monoclinic C6H14CuN2O6 (P21, #4) by r2SCAN+rVV10 => mean Bader effective charge Q_B of N -1.23 e, mean Bader effective charge Q_B of H 0.31 e, mean Bader effective charge Q_B of Cu 1.15 e, mean Bader effective charge Q_B of C 0.73 e, mean Bader effective charge Q_B of O -1.24 e
monoclinic Ba6Ag2O (P21/c, #14) by r²SCAN => mean Bader effective charge Q_B of Ba 0.86 e, mean Bader effective charge Q_B of Ag -1.79 e, mean Bader effective charge Q_B of O -1.50 e